Calculated properties

cubic NaCl (100) on top of cubic LaP (100) | r2SCAN+rVV10 with HSE06 band edges | band offset VBM(NaCl) − VBM(LaP) -3.97 eV | band offset CBM(NaCl) − CBM(LaP) 2.64 eV
wurtzite AlSb (space group P6₃mc) | r2SCAN + SOC (remark: The undoped crystal's own electrons and holes change the coefficient by 10 μV/K or more up to 10¹⁸ per cm³ at 900 K, and the second set's often at heavier doping and lower temperature too. Those values hang on the gap, and on giving electrons and holes the same relaxation time. r2SCAN usually makes a gap too narrow. HSE06 gives these bands a gap of 1.42 eV) | undoped a-axis Seebeck coefficient at 900 K -319 uV/K | thermopower S (undoped, c direction, 900 K) -168 uV/K